DFT results

formula, space group, case, method, remark, result
BeAl4SbAs3Te, Cm, -, r²SCAN, -, E_form -0.49 eV atom⁻¹
thulium cobalt germanide (TmCo6Ge6), "P6/mmm, no. 191", -, r²SCAN, -, L* value 74; a* value 0.00; CIE b* -1; CIELAB chroma 1
YbFeB4, Pbam, -, r²SCAN, -, mean Bader atomic volume of ytterbium 12.2 Å3; mean Bader atomic volume of iron 9.5 Å3; mean Bader atomic volume of boron 8.3 Å3
rubidium zinc fluoride (RbZn2F6), "P-31m, no. 162", -, r²SCAN, -, PDOS(EF) of zinc 3d orbitals per eV per atom of Zn 0.59; PDOS(EF) of fluorine 2p orbitals per eV per atom of F 0.46
La2AuGa7, P-4m2, -, r²SCAN, -, density of states at the Fermi energy including spin-orbit interaction 0.17 per eV per atom
cesium palladium fluoride (CsPd2F5), "Imma, no. 74", -, r2SCAN and HSE06, -, ion-clamped dielectric constant 2.88; ionic permittivity 3.13; optical refractive index 1.70; birefringence 0.095; below-gap reflectance 0.067; optical polarizability 12.6 Å³ per formula unit
strontium rhodium boride (Sr2Rh5B4), "Fmmm, no. 69", -, r²SCAN, -, SC gap 0.95 meV; relative spread of SC gap values 100 %; superconducting London penetration depth 76 nm; superconducting coherence length 50 nm; phonon-enhanced Sommerfeld coefficient 19 mJ/(K² mol of formula units); density of states at the Fermi level for both spins 0.43 per eV per atom
defect chalcopyrite zinc indium selenide, -, T/K = 300, r2SCAN+rVV10, -, cutoff frequency for 50% of the phonon heat transport in 100 nm grains 41 1/cm; cutoff frequency for 90% of the phonon heat transport in 100 nm grains 75 1/cm
FeCo3Au3, R3m, -, GGA-PBEsol, -, theoretical density 14.19 g/cm^3; nearest-neighbor distance averaged over all atoms 2.578 Å; lattice parameter along the a axis 2.742 Å; lattice parameter c 44.40 Å; mean distance between the gold site and the 12 closest atoms 2.718 Å
BaSr3Bi4O12, P1, -, r2SCAN + spin-orbit coupling, "The undoped crystal's own electrons and holes change the coefficient by 10 μV/K or more up to 10¹⁸ per cm³ at 600 K and up to 10¹⁹ at 900 K, and the second set's often at heavier doping and lower temperature too. Those values, of which some even have their sign reversed, hang on the gap, and on giving electrons and holes the same relaxation time. r2SCAN usually makes a gap too narrow. HSE06 gives these bands a gap of 0.96 eV", undoped Seebeck coefficient along the third-best conducting direction at 300 K -800 μV/K; undoped Seebeck coefficient along the third-best conducting direction at 600 K -330 μV/K; undoped Seebeck coefficient along the third-best conducting direction at 900 K -209 μV/K
NaScTe4, P4/nbm, -, r2SCAN+rVV10, -, average Na Bader charge 0.86 e; average Sc Bader charge 1.65 e; average Te Bader charge -0.63 e
ordered Mg0.5Cd0.5Se, "P3m1, no. 156", Cd_{i} defect, HSE, further charges may be stable, transition level ε(+1/+2) measured from the VBM 1.73 eV; transition level ε(+1/+2) measured down from the CBM 0.63 eV; transition level ε(0/+1) measured from the VBM 1.96 eV; transition level ε(0/+1) measured down from the CBM 0.40 eV
tantalum cobalt antimonide (Ta4Co5Sb5), "I-4, no. 82", -, r²SCAN, -, incompressibility 160 GPa
InI2F, "Immm, no. 71", -, r2SCAN+rVV10, -, hole effective mass along the b axis 0.57 m_e; hole mass parallel to the c-axis 3.0 m_e; hole effective mass along [100] 7.5 m_e
copper cobalt fluoride (CuCoF4), "Cmmm, no. 65", "(1 1 1) slab, outermost layer 2 F, subsurface CuCo", r2SCAN+U, -, specific surface energy 0.46 J/m^2
ordered Hg0.5Cd0.5O, "C2/m, no. 12", "Hg 4f core level, reference: mercury, in space group 166", r²SCAN, -, binding energy with respect to the top of the valence band 100.09 eV; core-level binding energy shift 0.19 eV; initial-state BE shift -0.71 eV; relaxation contribution to the binding energy shift 0.90 eV